{"formula": "InNi2CuSb", "sg": "P3m1", "xc": "PBEsol+DMFT", "electronic specific-heat coefficient γ [mJ/(mol K²)]": 4.990}
{"formula": "CrRu2", "sg": "P63/mmc", "xc": "PBEsol+DMFT", "electronic specific-heat coefficient γ [mJ/(mol K²)]": 5.283}
{"formula": "CuAg4Co3", "sg": "P2/m", "case": "under biaxial strain of +0.5% in the (001) plane", "xc": "PBEsol+DMFT", "electronic specific-heat coefficient γ [mJ/(mol K²)]": 233.44}
{"formula": "molybdenum monoarsenide (MoAs)", "sg": "P-6m2", "xc": "PBEsol+DMFT", "electronic specific-heat coefficient γ [mJ/(mol K²)]": 2.382}
{"formula": "Co5Mn3", "sg": "Pmm2", "case": "under biaxial strain of +3% in the (001) plane", "xc": "PBEsol+DMFT", "electronic specific-heat coefficient γ [mJ/(mol K²)]": 53.072}
{"formula": "TiWCSi", "sg": "R3m", "case": "on the lattice of ZrWCSi", "xc": "PBEsol+DMFT", "electronic specific-heat coefficient γ [mJ/(mol K²)]": 4.988}
{"formula": "Ni3Ru", "sg": "I4/mmm", "xc": "PBEsol+DMFT", "electronic specific-heat coefficient γ [mJ/(mol K²)]": 23.484}
{"formula": "La2Mo2C3", "sg": "C2/m", "case": "+1.5% biaxial strain in the (100) plane", "xc": "PBEsol+DMFT", "electronic specific-heat coefficient γ [mJ/(mol K²)]": 4.760}
{"formula": "Gd2Ir3Rh3C2", "sg": "R-3m", "case": "1 + 1 superlattice", "xc": "PBEsol+DMFT", "electronic specific-heat coefficient γ [mJ/(mol K²)]": 3.11}
{"formula": "NbZr3N", "sg": "Pm-3m", "xc": "PBEsol+DMFT", "electronic specific-heat coefficient γ [mJ/(mol K²)]": 7.710}
{"formula": "IrRuO4", "sg": "Cmmm", "case": "uniaxial [010] strain of +3%", "xc": "PBEsol+DMFT", "electronic specific-heat coefficient γ [mJ/(mol K²)]": 12.720}
{"formula": "Ru5Ge", "sg": "P2/m", "xc": "PBEsol+DMFT", "electronic specific-heat coefficient γ [mJ/(mol K²)]": 18.336}
{"formula": "ZnRh3Ca2", "sg": "R-3m", "xc": "PBEsol+DMFT", "electronic specific-heat coefficient γ [mJ/(mol K²)]": 9.372}
{"formula": "Zn2RuY", "sg": "I4/mmm", "xc": "PBEsol+DMFT", "electronic specific-heat coefficient γ [mJ/(mol K²)]": 3.636}
{"formula": "Al2NiCo2", "sg": "R3m", "xc": "PBEsol+DMFT", "electronic specific-heat coefficient γ [mJ/(mol K²)]": 45.865}
{"formula": "AlW2VC2", "sg": "P63/mmc", "xc": "PBEsol+DMFT", "electronic specific-heat coefficient γ [mJ/(mol K²)]": 11.046}